Computed values

Ni3PdO6 (R3) by r2SCAN+U (remark: may be too low, without LO-TO splitting) → frequency of the highest phonon mode 632 cm^-1
triclinic zinc metavanadate (P1̄) by r²SCAN → frequency of the highest phonon mode 1043 cm^-1, highest longitudinal-optic mode frequency at the Brillouin zone centre 1043 cm^-1, centroid of the phonon DOS 401 cm^-1, Debye temp. (from avg. phonon frequency) 770 K, maximum phonon gap width Δω_max 40 cm^-1, vibrational energy at 0 K 74.6 meV per atom